First-principles data

Cu2CoNiF6 (R-3)
functional: PBE+U
remark: another spin order may be lower
total magnetic moment per formula unit: 1.0 μB